Simulation summary

* cubic CaTiF6 (Fm-3m), n-type conduction: r2SCAN with spin–orbit coupling (remark: The electrons are so heavy that they may hop rather than move in bands, which the calculation assumes) absolute Seebeck coefficient S(T = 900 K) at doping level N = 1e+18 cm⁻³ -888 uV/K, absolute Seebeck coefficient S(T = 900 K) at doping level N = 1e+19 cm⁻³ -690 uV/K, absolute Seebeck coefficient S(T = 900 K) at doping level N = 1e+20 cm⁻³ -491 uV/K, absolute Seebeck coefficient S(T = 900 K) at doping level N = 1e+21 cm⁻³ -291 uV/K
* orthorhombic MgB12C2, at T = 300 K: DFT (r2SCAN) phonon frequency at 50% of cumulative κ_lat (grain size 100 nm) 280 cm^-1, phonon frequency at 90% of cumulative κ_lat (grain size 100 nm) 520 cm^-1
* hexagonal Mg2Ru12P7 (P-6): DFT (r2SCAN) reflectance (λ = 450 nm) 53 %, reflectance (λ = 550 nm) 52 %, reflectance (λ = 633 nm) 52 %, reflectance (λ = 650 nm) 52 %
* tetragonal Sr2Ir3ZnGa4 (P-4m2): DFT (r2SCAN) N(EF) 0.45 per eV per atom
* orthorhombic AlSiO2(AsO4) (P212121): r2SCAN+rVV10 calculated band-gap energy 5.09 eV
* MgRuGe4 (I4/mcm): DFT (r2SCAN) lightness in the CIE L*a*b* color space 80, a* coordinate in CIELAB color space 2, CIELAB yellow-blue coordinate b* 0.00, chroma in the CIE L*a*b* colour space 2
* Ba4Zn3F14 (P-62m): DFT (r2SCAN) frequency of the strongest Raman-active phonon 177 cm^-1, percentage of the total Raman spectral area in the strongest line 21, Raman scattering efficiency S of the strongest mode 12 ×10⁻⁹ per cm per sr, Raman efficiency summed over all modes 56 ×10⁻⁹ per cm per sr, average high-frequency dielectric constant ε∞ 2.41
* Ca2ZnWO6 (C2/m): DFT (r2SCAN) electric field gradient Vzz at Ca -2.75 ×10²¹ V/m², Ca quadrupolar asymmetry parameter ηQ 0.47, absolute value of eQV_zz/h at the calcium nucleus 2.71 MHz, position of the highest-frequency peak in the calcium NQR spectrum 0.568 MHz, electric field gradient Vzz at Zn 1.86 ×10²¹ V/m², Zn quadrupolar asymmetry parameter ηQ 0.72
* monoclinic ZrO2 (P21/c), Al on Zr's site next to Cl on O's site: PBE0 (remark: the host may rearrange around Al_Zr–Cl_O(+4)) (4+/0) transition level above the valence band 1.09 eV
* RbPaS3 (Pm-3m), W on Pa's site: r2SCAN+rVV10 with HSE06 band edges emission FWHM at 300 K for hole capture in charge state -2 0.28 eV
* orthorhombic MgRuSn (Pmmm): DFT (r2SCAN) mean atomic volume 20.4 Å³/atom
* rhombohedral ordered In0.2Ga0.8Sb (R3m): r2SCAN+rVV10 shortest Ga–Sb bond length 2.64 Å, shortest In–Sb bond length 2.75 Å
* trigonal SrCr2Sb2 (P-3m1): DFT-PBEsol density ρ 5.405 g cm⁻³, average nearest-neighbour interatomic distance 2.813 Å, a 4.526 Å, unit-cell edge length c 7.537 Å, average distance from the Cr site to its 7 nearest neighbors 2.942 Å
* tetragonal Pd4Cu3Ag (P4/mmm): DFT (r2SCAN) real part of the dielectric function at 633 nm -7.7, ε″(633 nm) 18
* Sr3Al2As4 (Pnnm): r2SCAN+rVV10 elastic stiffness C11 49.5 GPa, elastic stiffness C12 36.0 GPa, elastic stiffness C13 30.1 GPa, elastic stiffness C22 103 GPa, elastic stiffness C23 33.8 GPa, elastic stiffness C33 109 GPa
* orthorhombic PbB4O7 (Pmn21): DFT (r2SCAN) (remark: signs depend on the cell's orientation) piezoelectric coefficient d15 3.4 pC/N, piezoelectric coefficient d24 4.3 pC/N, piezoelectric coefficient d31 2.8 pC/N, piezoelectric coefficient d32 2.4 pC/N, piezoelectric coefficient d33 -0.1 pC/N